- V3Al (P4/mmm, No. 123): PBEsol+DMFT electronic heat capacity coefficient γ 11.400 mJ/(mol K²)